Calculated properties

Within r2SCAN and r2SCAN+rVV10, HgBeTe2 (space group Pmc2_1) is found to have a largest linear electro-optic coefficient of 7.44 pm/V, a maximum n³r of 215 pm/V and a largest electro-optic n³r normalised to the permittivity along the field of 15.5 pm/V.
Within hybrid DFT (HSE06), Fr2RhF5 (space group P4/mmm) (-3% biaxial strain in the (001) plane) is found to have a calculated smallest valence-to-conduction band gap at the same k-point of 2.543 eV and a highest spin moment of any atom of 0.005 Bohr magnetons.
Rb2ZnGeSe4 (space group I-42m) was studied in r2SCAN+rVV10, where its single-crystal elastic constant C11 equals 47.0 GPa, its single-crystal elastic constant C12 equals 15.2 GPa, its single-crystal elastic constant C13 equals 11.0 GPa, its single-crystal elastic constant C33 equals 87.3 GPa, its single-crystal elastic constant C44 equals 14.4 GPa and its single-crystal elastic constant C66 equals 11.0 GPa.
Within DFT (r2SCAN), the (110) surface of Ba4SrAu5 (space group P4/mmm) (11.0 Å film) is found to have a density of electronic states g(E) within roughly 0.2 eV on either side of the Fermi level of 0.876 states/eV per atom.
Within r2SCAN+rVV10, Fm-3m Cu(111) on P63/mmc Ti2AlN(0001) is found to have a work of separation (WoS) of 4.31 J m-2, a shortest distance across the interface of 2.46 angstrom and a V_CPD of -0.0531 eV.
hexagonal C(0001)/CdTe(110) was studied in r2SCAN+rVV10 with HSE06 band edges (remark: this method failed a lab check: a barrier's change between two metals on one substrate), where its n-type Schottky barrier equals 0.43 eV and its p-type Schottky barrier equals 0.86 eV.
a film of Ti5Ge3 on ZnTe(110) was studied in DFT (r2SCAN), where its energy per unit interface area equals 0.87 J m-2.
Cs3CeAc3S8 (space group R-3m) was studied in r2SCAN+rVV10, where its convex hull distance ΔE_hull equals 42 meV atom⁻¹, its cohesive energy equals 4.99 eV atom⁻¹, its mass density equals 4.57 g/cm^3 and its ΔHf (incl. SOC) equals -2.140 eV atom⁻¹.
Ba3Mg3Al8 (space group Immm) was studied in DFT (r2SCAN) (remark: metallic, and in good metals electrons carry most of the heat), where its B/G equals 1.25, its longitudinal wave velocity equals 5.26 km s⁻¹, its transverse wave speed cT equals 3.27 km s⁻¹, its Debye sound velocity vD equals 3.60 km s⁻¹, its TD equals 365 K and its theoretical minimum κL equals 0.76 W/m-K.
BaLa2IrO6(O2) (space group P2/m) was studied in DFT (r2SCAN) (remark: without LO-TO splitting), where its highest optical phonon frequency at Γ equals 906 cm⁻¹.
Within vdW-DF3-opt2, rock-salt lithium iodide is found to have a ΔEf of -1.25 eV atom⁻¹. Experimentally, LiI (Fm-3m) has a formation enthalpy of -270.3 kJ/mol, or -1.401 eV/atom (cubic, 298 K).
Within PET-OMAD-S (machine-learned potential), ScInN2 (space group P-3m1) is found to have a compression modulus of 187 GPa.